Calculated properties

Q: What does r²SCAN+U and HSE06 give for γ-CoV2O6 (P-1)?
A: The frequency ω of the strongest infrared-active mode is 690 cm^-1, the integrated IR intensity (strongest peak) is 1359 km/mol, the combined IR intensity of all vibrational modes is 9887 km/mol and the maximum polar-mode LO frequency ωLO is 1024 cm^-1.

Task: estimate the r2SCAN result for germanium dioxide (GeO2) (#5).
Answer: frequency ω of the strongest infrared-active mode 872 cm^-1, integrated IR intensity (strongest peak) 377 km/mol, combined IR intensity of all vibrational modes 1782 km/mol and maximum polar-mode LO frequency ωLO 983 cm^-1

Q: What does r²SCAN+U give for GaCoTeO6 (#102)?
A: The frequency ω of the strongest infrared-active mode is 549 cm^-1, the integrated IR intensity (strongest peak) is 1943 km/mol, the combined IR intensity of all vibrational modes is 6438 km/mol and the maximum polar-mode LO frequency ωLO is 787 cm^-1.

Task: estimate the r2SCAN result for V2O5 (Fdd2).
Answer: frequency ω of the strongest infrared-active mode 679 cm^-1, integrated IR intensity (strongest peak) 4504 km/mol, combined IR intensity of all vibrational modes 10123 km/mol and maximum polar-mode LO frequency ωLO 1105 cm^-1

Task: estimate the r2SCAN result for Ca2OTe (P4/nmm).
Answer: frequency ω of the strongest infrared-active mode 317 cm^-1, integrated IR intensity (strongest peak) 1199 km/mol, combined IR intensity of all vibrational modes 2467 km/mol and maximum polar-mode LO frequency ωLO 519 cm^-1

Q: What does r²SCAN+rVV10 and r²SCAN give for rubidium germanium bromide (RbGeBr3) (#33)?
A: The frequency ω of the strongest infrared-active mode is 160 cm^-1, the integrated IR intensity (strongest peak) is 226 km/mol, the combined IR intensity of all vibrational modes is 794 km/mol and the maximum polar-mode LO frequency ωLO is 217 cm^-1.

Task: estimate the r2SCAN result for Ca4Al6O13 (I-43m).
Answer: frequency ω of the strongest infrared-active mode 814 cm^-1, integrated IR intensity (strongest peak) 5711 km/mol, combined IR intensity of all vibrational modes 13610 km/mol and maximum polar-mode LO frequency ωLO 907 cm^-1

Q: What does r²SCAN+U and HSE06 give for BaLa2Cr2TiO9 (Cmmm)?
A: The frequency ω of the strongest infrared-active mode is 337 cm^-1, the integrated IR intensity (strongest peak) is 2727 km/mol, the combined IR intensity of all vibrational modes is 19532 km/mol and the maximum polar-mode LO frequency ωLO is 756 cm^-1.

Q: What does r²SCAN+U and HSE06 give for K2Co(HPO3)2·2H2O (C2/m)?
A: The frequency ω of the strongest infrared-active mode is 3497 cm^-1, the integrated IR intensity (strongest peak) is 2811 km/mol, the combined IR intensity of all vibrational modes is 10967 km/mol and the maximum polar-mode LO frequency ωLO is 3534 cm^-1.

Task: estimate the r²SCAN+U and HSE06 result for Ti5O9 (#1).
Answer: frequency ω of the strongest infrared-active mode 290 cm^-1, integrated IR intensity (strongest peak) 2018 km/mol, combined IR intensity of all vibrational modes 23747 km/mol and maximum polar-mode LO frequency ωLO 815 cm^-1

Q: What does r²SCAN+rVV10 and r²SCAN give for magnesium thioaluminate (MgAl2S4) (#166)?
A: The frequency ω of the strongest infrared-active mode is 363 cm^-1, the integrated IR intensity (strongest peak) is 1618 km/mol, the combined IR intensity of all vibrational modes is 3127 km/mol and the maximum polar-mode LO frequency ωLO is 596 cm^-1.

Q: What does r²SCAN+rVV10 and r²SCAN give for HgNa4P2 (#166)?
A: The frequency ω of the strongest infrared-active mode is 336 cm^-1, the integrated IR intensity (strongest peak) is 714 km/mol, the combined IR intensity of all vibrational modes is 1611 km/mol and the maximum polar-mode LO frequency ωLO is 377 cm^-1.